DFT results

| formula | symmetry | method | result |
|---|---|---|---|
| C15 ScAl2 | Fd-3m | PBEsol | volume of the conventional unit cell 426.9 Å³; number of formula units Z 8; volume per atom 17.79 Å³ |
| BeZnSi2Sb4 | I-4 | PBEsol | volume of the conventional unit cell (Z = 2) 408.9 Å³ |